According to PBEsol+DMFT, Ta2FeCoCu4 (space group Cmmm) has a Sommerfeld coefficient of 9.880 mJ/(mol K²).
At the PBEsol+DMFT level, CuSr₂O₂F₂ (space group Fmmm, orthorhombic) (remark: doubtful: the run may have ended in a false, metastable or unconverged electronic or spin state) shows a Sommerfeld coefficient of 3.633 mJ/(mol K²).
At the PBEsol+DMFT level, GaRuMg (space group Cmcm, orthorhombic) shows a Sommerfeld coefficient of 2.955 mJ/(mol K²).
At the PBEsol+DMFT level, Ga₅FeTa (space group P4/mmm, tetragonal) shows a Sommerfeld coefficient of 9.835 mJ/(mol K²).
According to PBEsol+DMFT, Sc7Co2S2 (space group Imm2) has a Sommerfeld coefficient of 19.15 mJ/(mol K²).
At the PBEsol+DMFT level, FeB-type TiSi (space group Pnma) shows a Sommerfeld coefficient of 1.336 mJ/(mol K²).
At the PBEsol+DMFT level, Ru3NiCu3 (space group Fmm2) shows a Sommerfeld coefficient of 24.332 mJ/(mol K²).
At the PBEsol+DMFT level, Ta4Ni3 (space group P6/mmm) shows a Sommerfeld coefficient of 16.548 mJ/(mol K²).
According to PBEsol+DMFT, In₃RuMg₂ (space group R3̄m, rhombohedral) has a Sommerfeld coefficient of 5.646 mJ/(mol K²).
According to PBEsol+DMFT, RuPt4 (space group I4/m) has a Sommerfeld coefficient of 20.490 mJ/(mol K²).
According to PBEsol+DMFT, MnWC2 (space group P63/mmc) (on the lattice of MnWN2) has a Sommerfeld coefficient of 8.872 mJ/(mol K²).
According to PBEsol+DMFT, AuNb₂C (space group P6₃/mmc, hexagonal) (biaxial ε_∥ = +3%, (112̄0) plane) has a Sommerfeld coefficient of 5.864 mJ/(mol K²).
At the PBEsol+DMFT level, AlCoRuTa (space group Pmmm, orthorhombic) (in the unit cell of TaRuCoCu) shows a Sommerfeld coefficient of 5.560 mJ/(mol K²).
According to PBEsol+DMFT, NiCuNb (space group Pma2, orthorhombic) has a Sommerfeld coefficient of 13.281 mJ/(mol K²).
According to PBEsol+DMFT, CrB-type vanadium monoboride (VB) has a Sommerfeld coefficient of 1.816 mJ/(mol K²).
At the PBEsol+DMFT level, Co₂IrLa (space group C2/m, monoclinic) shows a Sommerfeld coefficient of 56.84 mJ/(mol K²).
At the PBEsol+DMFT level, NiV₂As (space group P2₁/m, monoclinic) shows a Sommerfeld coefficient of 12.276 mJ/(mol K²).
At the PBEsol+DMFT level, Pt₂PdAs₂ (space group R3̄m, rhombohedral) (in the unit cell of PdPt₂Sb₂) shows a Sommerfeld coefficient of 5.345 mJ/(mol K²).
According to PBEsol+DMFT, GaNi₂Ca (space group P6₃/mmc, hexagonal) has a Sommerfeld coefficient of 7.644 mJ/(mol K²).
At the PBEsol+DMFT level, Cu₃Pt₂Co₂ (space group I4mm, tetragonal) shows a Sommerfeld coefficient of 85.82 mJ/(mol K²).
At the PBEsol+DMFT level, V₂NiS₄ (space group C2/m, monoclinic) shows a Sommerfeld coefficient of 21.350 mJ/(mol K²).
According to PBEsol+DMFT, Mo₄W₂NbTa₂ (space group C2/m, monoclinic) has a Sommerfeld coefficient of 9.999 mJ/(mol K²).
According to PBEsol+DMFT, TaCrGaC (space group P-3m1) has a Sommerfeld coefficient of 8.096 mJ/(mol K²).
At the PBEsol+DMFT level, L12 Rh₃V shows a Sommerfeld coefficient of 6.408 mJ/(mol K²).